{"compound": "AgV2Ga4", "space_group": "I4/mmm", "method": "DFT (PBEsol)", "unit-cell volume [Å³]": 213.5, "number of atoms in the cell": 14}
{"compound": "NiCu2Al", "space_group": "R3m", "method": "DFT (PBEsol)", "volume of the unit cell (hexagonal axes, Z = 3) [Å³]": 142.3}
{"compound": "BaBiI", "space_group": "P4/nmm", "method": "r2SCAN meta-GGA", "cell volume V (Z = 2) [Å³]": 237.7}
{"compound": "In3GaBi4", "space_group": "I-42m", "method": "r2SCAN+rVV10", "volume of the unit cell [Å³]": 578.6, "number of formula units Z": 2, "volume per atom [Å³]": 36.16}
{"compound": "ZrTiO4", "space_group": "P4/mmm", "method": "MACE-MPA-0 (machine-learned potential)", "conventional cell volume [Å³]": 62.82, "number of atoms in the cell": 6}
{"compound": "LiCa4B3N6", "space_group": "Im-3m", "method": "r2SCAN+rVV10", "volume of the unit cell (28 atoms) [Å³]": 352.2}
{"compound": "K2PtC2", "space_group": "P-3m1", "method": "r2SCAN+rVV10", "unit-cell volume (Z = 1) [Å³]": 116.0, "volume per atom [Å³]": 23.20}
{"compound": "MgMnF4", "space_group": "P2/c", "method": "r2SCAN+U+rVV10", "volume of the conventional unit cell (12 atoms) [Å³]": 139.7, "volume per atom [Å³]": 11.64}
{"compound": "YGaBr6", "space_group": "Fm-3m", "method": "revPBE0", "cell volume V [Å³]": 1221, "number of atoms in the cell": 32, "volume per atom [Å³]": 38.16}
{"compound": "MgBePb2As4", "space_group": "I-4", "method": "r2SCAN+rVV10", "volume of the unit cell (Z = 2) [Å³]": 412.8, "volume per atom [Å³]": 25.80}
{"compound": "Hf2Zr2Co4ZnCd", "space_group": "C2", "method": "HSE06 hybrid DFT", "cell volume [Å³]": 321.2, "number of formula units Z": 2, "volume per atom [Å³]": 16.06}
{"compound": "open-framework Si (Si24)", "space_group": "Cmcm", "method": "DFT-LDA", "unit cell volume (24 atoms) [Å³]": 505.3, "volume per atom [Å³]": 21.05}
{"compound": "Zn3BeO4", "space_group": "Pmn21", "method": "r2SCAN meta-GGA", "conventional cell volume [Å³]": 165.3, "number of formula units Z": 2}
{"compound": "SmPtGe", "space_group": "Pnma", "method": "DFT (PBE)", "conventional cell volume (Z = 4) [Å³]": 246.0, "volume per atom [Å³]": 20.50}
{"compound": "Hg2Zn3S2Te3", "space_group": "Imm2", "method": "HSE06 hybrid DFT", "unit cell volume [Å³]": 549.5, "number of formula units Z": 2, "volume per atom [Å³]": 27.47}
{"compound": "Pb2SnTi3O9", "space_group": "P-3m1", "method": "r2SCAN meta-GGA", "volume of the conventional unit cell [Å³]": 181.9, "number of atoms in the cell": 15}